Computed values

cristobalite-type AlPO₄ (I4̄, no. 82) was studied in HSE06, where its conventional cell volume equals 191.7 Å³, its number of formula units Z equals 2 and its volume per atom equals 15.97 Å³.